Simulation summary

When GeSi3O8 (C2) is calculated with LDA, the unit cell volume is 309.8 Å³ and the number of atoms in the cell is 24.
When Ta2Co2AlAs (Ama2) is calculated with r²SCAN, the unit cell volume is 734.5 Å³ and the number of atoms in the cell is 48.
When rock-salt PbSe is calculated with HISS, the unit cell volume (8 atoms) is 233.0 Å³ and the volume per atom is 29.13 Å³.
When Ba2HfPtO6 (Fm-3m) is calculated with rSCAN, the unit cell volume is 545.5 Å³ and the number of atoms in the cell is 40.
We ran r²SCAN on NdMnGe (#129) and found that its cell volume V is 130.0 Å³, its number of atoms in the cell is 6 and its volume per atom is 21.67 Å³.
When NaLi₂In₄Rh₅F₃₀ (#147) is calculated with r²SCAN, the volume of the conventional unit cell (Z = 1) is 527.5 Å³.
When Mo₃Fe₃Ga₂ (#166) is calculated with MACE-MPA-0 (machine-learned potential), the unit cell volume (hexagonal axes) is 325.7 Å³, the number of atoms in the cell is 24 and the volume per atom is 13.57 Å³.
When C₄H₁₀N₂O₄ (#19) is calculated with LDA, the unit cell volume (Z = 4) is 577.2 Å³ and the volume per atom is 7.215 Å³.